{"compound": "L10 VIr", "space_group": "P4/mmm", "method": "DFT (PBE)", "unit cell volume (2 atoms) [Å³]": 27.78, "volume per atom [Å³]": 13.89}
{"compound": "CuCo", "space_group": "No. 164", "method": "MEAM (force field)", "unit cell volume [Å³]": 91.84, "number of atoms in the cell": 8}